| compound | symmetry | theory | result |
|---|---|---|---|
| rhombohedral Cu2SeTe | R3m | DFT-r2SCAN | first-neighbor distance r(Cu–Se) 2.33 Å; first-neighbor distance r(Cu–Te) 2.52 Å |
| tetragonal LaSr2Zn2 | P4/mbm | DFT-r2SCAN | nearest-neighbour Zn–Zn distance 2.51 Å; first-neighbor distance r(La–Zn) 3.15 Å; first-neighbor distance r(Sr–Zn) 3.51 Å |